| Formula | Space group | System | experiment | Method | Remark | Result |
|---|---|---|---|---|---|---|
| Rb2Mg3SnAs4 | No. 8 | - | - | r2SCAN+rVV10 | - | Fermi-level DOS including spin-orbit effects 0.013 per eV per atom |
| LaPtAl4 | Cmcm | - | - | r2SCAN | - | formation energy -0.79 eV per atom |
| K2Co3S4 | Fmmm | - | - | r2SCAN | - | n-type DOS effective mass 1.4 m_0; conduction band effective density of states N_c at 300 K 4.1e+19 cm⁻³; splitting between the lowest CB and the next like-spin CB 0.38 eV; E_CBM(opposite spin) − E_CBM 0.13 eV; valence-band hole effective mass 6.6 m_0; m*_DOS,h 7.6 m_0 |
| C12H14O2 | No. 2 | - | - | r2SCAN+rVV10 | - | average electron effective mass 3.90 m_0 |
| Pr2Fe2O3Se2 | I4/mmm | +1.5% biaxial strain in the (001) plane | - | PBEsol+DMFT | - | largest long-lived d-shell local moment in the paramagnetic state 3.759 μB; maximum short-time (τ = 0) d-shell moment 3.795 μB |
| K6SrI8 | No. 225 | - | - | r2SCAN+rVV10 shifted to the HSE06 gap | - | refractive index extrapolated to infinite wavelength 1.73; high-frequency dielectric constant 2.98; refractive index n (λ = 589 nm) 1.77; reciprocal dispersive power 27; direct-transition absorption onset at α = 1 × 10⁴ cm⁻¹ 5.14 eV; theoretical offset of the absorption onset above the band gap 0.01 eV |
| amorphous O-Hf-Si (16.7 at.% Hf and 16.7 at.% Si, balance O) | - | B interstitial (B_i), mean across sites | - | HSE06 | this method failed its lab check; a learned potential made the glass | (+3/+2) triple donor level above the valence band 4.13 eV; (+3/+2) triple donor level below the conduction band 1.81 eV; (+2/+1) double donor level above the valence band 2.68 eV; (+2/+1) double donor level below the conduction band 3.26 eV; (+3/+1) transition level above the valence band 3.41 eV; (+3/+1) transition level below the conduction band 2.53 eV |
| Sc2Zr3N4 | No. 164 | - | - | r2SCAN | - | average volume per atom 13.1 Å³ per atom |
| CrP3O9 (chromium metaphosphate) | No. 14 | - | - | HSE06 | - | high-frequency dielectric constant 2.38; index of refraction (n) 1.54; optical birefringence 0.026; below-bandgap Fresnel reflectance 0.046; clamped-ion polarisability 14.4 Å³ per formula unit |
| TiMo3C4(01-12) slab | No. 160 | - | - | r2SCAN | - | specific surface energy 2.92 J/m2 |
| SnS (tin(II) sulfide) | No. 36 | (150) surface, top layer S, then Sn and S | - | r2SCAN+rVV10 | - | mean in-plane tensile surface stress 0.4 N/m |
| AlGa2P2Sb | No. 8 | (100)-plane biaxial strain: -1% | - | r2SCAN | doubtful | static k value 12.0 |
| Cu2GaAlO2(AsO4)2 | No. 4 | - | - | r2SCAN+U | - | E_above_hull 0.0 meV atom⁻¹; theoretical density 4.20 g/cm^3 |
| Ge5AsTe4(103) slab | No. 139 | top layer a half layer of Ge, then Te and Ge | - | r2SCAN+rVV10 | - | specific surface energy 0.36 J/m2 |
| NbPtGa | No. 216 | - | - | HSE06 with spin–orbit coupling | - | thermopower of the undoped material at 600 K assuming DOS-proportional scattering -279 μV K⁻¹; thermopower of the undoped material at 900 K assuming DOS-proportional scattering -257 μV K⁻¹ |
| TaPO5 | No. 129 | neutral Ta vacancy defect (VTa), 28-site supercell, all Δμ = 0 relative to the elemental phases | - | r2SCAN+rVV10 | - | E_f 20.52 eV |
| Sc5RuGa2 | No. 55 | - | - | r2SCAN | - | occupation n_4p per Ga atom 2.7; occupied Ga 4p band center relative to the Fermi level -1.99 eV |
| Cu2TiS3 | No. 11 | - | - | r2SCAN with spin–orbit coupling | - | spin-orbit-induced spin splitting in the valence band 0.00 meV; spin-splitting coefficient α_VB 0.00 eV Å; energy separation of the spin-split conduction bands 0.00 meV; spin-splitting parameter α of the conduction band 0.00 eV Å |
| Ba7Pd(BO3)6 | No. 148 | - | - | r2SCAN | - | per-axis rms displacement of Ba atoms from equilibrium at 0 K 0.039 Å; per-axis rms displacement of Pd atoms from equilibrium at 0 K 0.031 Å; per-axis rms displacement of B atoms from equilibrium at 0 K 0.055 Å; per-axis rms displacement of O atoms from equilibrium at 0 K 0.062 Å |
| WNi4Pd | No. 216 | - | - | r2SCAN | - | shortest Ni–Ni distance 2.32 Å; nearest-neighbour Ni–Pd distance 2.72 Å; nearest-neighbour W–Ni distance 2.72 Å |
| Ni3IrAs4S4(100) slab | No. 1 | spin-paired calculation | - | r2SCAN | - | specific surface energy 0.48 J/m2 |
| omega-Fe | P6/mmm | - | Fe (bcc ferrite (α)): saturation moment per atom 2.22 μB | r2SCAN | - | net magnetic moment μ 2.81 μB per atom |
| In2SeS2 | No. 164 | - | - | HSE06 with spin–orbit coupling | - | thermoelectric power of the undoped crystal at 600 K -571 μV K⁻¹; thermoelectric power of the undoped crystal at 900 K -388 μV K⁻¹ |
| InPaI6 | No. 12 | - | - | HSE06 | - | theoretical electronic band gap 1.68 eV |